{"compound": "NaSn", "space_group": "R-3m", "method": "r2SCAN", "formation energy [eV/atom]": -0.20, "lab value": "NaSn (I41/acd): formation enthalpy -12 kcal/mol (298 K)"}
{"compound": "AuRbS2Zn", "space_group": "Cmme", "method": "r2SCAN+SOC", "formation energy [eV/atom]": -0.92}
{"compound": "AlGa3NSb3", "space_group": "R3m", "method": "PET-MAD-S 1.6 (machine-learned potential)", "formation energy [eV/atom]": 0.05}
{"compound": "Rh2S5Zr", "space_group": "P-3m1", "method": "r2SCAN+rVV10", "formation energy [eV/atom]": -0.90}
{"compound": "LiLa2RuO6", "space_group": "P21/c", "method": "PBEsol", "remark": "not the ground state", "formation energy [eV/atom]": -2.56}
{"compound": "Ag2Br8CsRu", "space_group": "P-1", "method": "r2SCAN+rVV10", "formation energy [eV/atom]": -0.61}
{"compound": "potassium tetrafluorochlorate", "space_group": "I4/mcm", "method": "r2SCAN", "formation energy [eV/atom]": -1.55}
{"compound": "TaNb2Mo9", "space_group": "Immm", "method": "PET-OMAD-S (machine-learned potential)", "formation energy [eV/atom]": -0.09}
{"compound": "AsCu4", "space_group": "I4/m", "method": "PET-OMAD-S (machine-learned potential)", "formation energy [eV/atom]": 0.04}
{"compound": "lithium tungstate-IV", "method": "r2SCAN", "formation energy [eV/atom]": -2.42, "lab value": "Li2WO4 (trigonal, R-3): formation enthalpy -1604 kJ/mol"}
{"compound": "LiClO2", "space_group": "P42/ncm", "method": "r2SCAN+rVV10", "formation energy [eV/atom]": -0.85}
{"compound": "Zr3NiIr2Ga2Al", "space_group": "Amm2", "method": "r2SCAN", "formation energy [eV/atom]": -0.88}
{"compound": "Al2Cu3Ni2Ti3", "space_group": "Pm", "method": "TM", "remark": "doubtful: it includes the strain energy of another functional's geometry", "formation energy [eV/atom]": -0.19}
{"compound": "PtSSe3Zr", "space_group": "Cm", "method": "r2SCAN+rVV10", "remark": "doubtful: it includes the strain energy of another functional's geometry", "formation energy [eV/atom]": -1.00}
{"compound": "TaCo2Al", "space_group": "Fm-3m", "method": "r2SCAN", "formation energy [eV/atom]": -0.52}
{"compound": "La4Bi2O9", "space_group": "P1", "method": "HSE06", "formation energy [eV/atom]": -2.68}
{"compound": "BaH6IrLi", "space_group": "F-43m", "method": "PET-MAD-S 1.6 (machine-learned potential)", "formation energy [eV/atom]": -0.55}
{"compound": "CoCu16Ru", "space_group": "C2/m", "method": "PBEsol", "formation energy [eV/atom]": 0.11}
{"compound": "As4CdIn4Se", "space_group": "R3m", "method": "r2SCAN+rVV10", "formation energy [eV/atom]": -0.42}
{"compound": "ordered Ti0.2Zr0.8", "space_group": "I4/m", "method": "PBEsol", "formation energy [eV/atom]": 0.06}
{"compound": "AuBa2Ge3Pt4", "space_group": "P-4m2", "method": "r2SCAN", "formation energy [eV/atom]": -0.72}
{"compound": "Cu4F8Rb", "space_group": "C2/m", "method": "r2SCAN+U", "formation energy [eV/atom]": -1.92}
{"compound": "CuSc3Se7Si", "space_group": "P63", "method": "PBEsol", "formation energy [eV/atom]": -1.14}
{"compound": "Ga2Nb2TaW", "space_group": "P4mm", "system": "2/2 superlattice", "method": "r2SCAN+rVV10", "remark": "doubtful: it includes the strain energy of another functional's geometry", "formation energy [eV/atom]": -0.15}